DFT results

formula & space group & functional & result \\
\hline
cubic Be$_2$HfCo & Fm$\bar{3}$m & LDA & conventional cell volume (16 atoms) 175.9 Å³ \\
orthorhombic Li$_2$CdGeS$_4$ & Pmn2$_1$ & r2SCAN+rVV10 & unit-cell volume (16 atoms) 335.7 Å³ \\
orthorhombic Cd$_4$Se$_2$STe & Cmmm & HSE & unit-cell volume 378.2 Å³; number of atoms in the cell 16; volume per atom 23.64 Å³ \\
hexagonal SrCu$_2$Al$_3$ & P6/mmm & MS-B86bl & cell volume (Z = 1) 109.3 Å³ \\